First-principles data

Calculations on Ta3Nb in Fm-3m, No. 225 with PBEsol yield a mean linear thermal expansivity at room temperature of 6.753 ppm/°C, a Grüneisen coefficient at a temperature of 300 K of 1.747, a heat capacity C_p at room temperature of 101.28 J/(mol K) and a S(298.15 K) of 159.04 J/(mol K). As measured, NaF (Fm-3m) has a melting point of 980 °C (NaCl structure). With PET-MAD corrected by r2SCAN, by thermodynamic integration, we obtain for rock-salt NaF in Fm-3m a heat of fusion by a potential corrected by DFT of 32.6 kJ/mol, a relative volume change upon melting from a DFT-corrected interatomic potential of 22.0 % and a m.p. of 1266 K.